{"compound": "SrPt2Au10", "space_group": "Fmmm", "method": "r2SCAN", "resistivity × MFP, worst axis [×10⁻¹⁶ Ω m²]": 24.1}
{"compound": "orthorhombic ZrVO2Cl2", "space_group": "Pmm2, orthorhombic", "method": "r²SCAN+U+rVV10", "site-averaged V spin moment (incl. induced contributions) [μ_B]": 3}
{"compound": "tetragonal HfRh4Ag2Si", "space_group": "P4/mmm, tetragonal", "method": "HSE06", "B_0 [GPa]": 204}
{"compound": "rhombohedral In6NP4As", "space_group": "R3, rhombohedral", "method": "HSE06", "calculated band gap [eV]": 0.49}
{"compound": "triclinic CuC2NH2Br", "space_group": "P-1, triclinic", "system": "p-type transport", "method": "r²SCAN with spin–orbit coupling", "remark": "The undoped crystal's own electrons and holes change the coefficient by 10 μV/K or more up to 10¹⁹ per cm³ at 900 K, and the second set's often at heavier doping and lower temperature too. Those values hang on the gap, and on giving electrons and holes the same relaxation time. r2SCAN usually makes a gap too narrow. HSE06 gives these bands a gap of 2.04 eV", "maximum PF/τ at 300 K [×10¹⁰ W/(m K² s)]": 15, "maximum PF/τ at 600 K [×10¹⁰ W/(m K² s)]": 20, "maximum PF/τ at 900 K [×10¹⁰ W/(m K² s)]": 20}
{"compound": "NaCuZrS3", "space_group": "Cmcm", "method": "r2SCAN", "heat of formation [eV atom⁻¹]": -1.42}
{"compound": "hexagonal La3RuTl", "space_group": "P63/m, hexagonal", "method": "r2SCAN", "intraband plasma frequency [eV]": 1.82, "RMS Fermi velocity [×10⁵ m/s]": 3.10, "λ × ρ_0 [×10⁻¹⁶ Ω m²]": 51.9, "minimum unscreened plasma frequency [eV]": 1.71, "maximum plasma frequency [eV]": 2.02, "resistivity × MFP along the best axis [×10⁻¹⁶ Ω m²]": 43.0}
{"compound": "NaCl-type KH (100) with a face-centered cubic Au (111) overlayer", "method": "r²SCAN+rVV10", "minimum distance across the interface d_min [Å]": 1.65, "interfacial dipole [eV]": 2.74}
{"compound": "hexagonal Zn3S2Se", "space_group": "P63mc, hexagonal", "system": "at 8 GPa", "method": "evGW0@r²SCAN", "calculated band gap [eV]": 3.59}
{"compound": "monoclinic Sr2Bi2O2Se3", "space_group": "C2/m, monoclinic", "system": "substitutional Li on the Sr site, under the most favorable growth conditions for the defect", "method": "r²SCAN with HSE06 band edges", "ΔH_f (E_F = E_VBM + E_g/2) [eV]": 0.03}
{"compound": "Mg5Se4S", "space_group": "Immm", "method": "r2SCAN", "modulus of rigidity (G) [GPa]": 48, "modulus of elasticity in tension [GPa]": 117}
{"compound": "tetragonal Sr4SbAsO", "space_group": "I4mm, tetragonal", "system": "vacancy on the Sr sublattice, 4b position, fractional coordinates 0, 0.5, 0.16", "method": "r²SCAN+rVV10 with HSE06 band edges", "remark": "further charges may be stable", "spectral width of the emission at T = 300 K (e⁻ capture, initial q = -1) [eV]": 0.32}
{"compound": "cubic CsRbNaAlH6", "space_group": "F-43m, cubic", "system": "+0.5% equibiaxial strain in (001)", "method": "PBEsol", "E_strained − E_unstrained [meV per atom]": 0.112, "average in-plane stress (σ_xx + σ_yy)/2 (tensile > 0) [GPa]": 0.245}
{"compound": "LaNi3PtAl6", "space_group": "Amm2", "method": "PBEsol", "average volume per atom [Å3/atom]": 15.3}
{"compound": "Ba8CaZn7As8F8", "space_group": "I-4m2", "method": "r²SCAN, from the elastic constants", "v_L (polycrystal) [km/s]": 4.03, "S-wave velocity V_S of the polycrystalline aggregate [km/s]": 2.27, "Debye temperature (T_D) derived from the elastic tensor [K]": 266}
{"compound": "monoclinic zirconium oxide", "space_group": "P21/c, monoclinic", "system": "pair made of substitutional C on the O site and substitutional Y on the Zr site", "method": "HSE06", "binding energy of the complex (C_O⁺³ + Y_Zr⁻¹ -> (C_O-Y_Zr)⁺², energy cost of separating the pair) [eV]": 0.89, "binding energy of the complex (C_O⁺¹ + Y_Zr⁻¹ -> (C_O-Y_Zr)⁰, energy cost of separating the pair) [eV]": 0.46, "binding energy of the complex (C_O⁰ + Y_Zr⁻¹ -> (C_O-Y_Zr)⁻¹, energy cost of separating the pair) [eV]": 0.14, "binding energy of the complex (C_O⁻² + Y_Zr⁻¹ -> (C_O-Y_Zr)⁻³, energy cost of separating the pair) [eV]": -0.78}